MnFe (P-6m2), P-6m2 order with 56% unlike pairs; GGA-PBEsol (remark: doubtful: the cells may be in different spin or electronic states, so their differences needn't come from the stated change); energy relative to the ordered P-3m1 structure: 10.30 meV atom⁻¹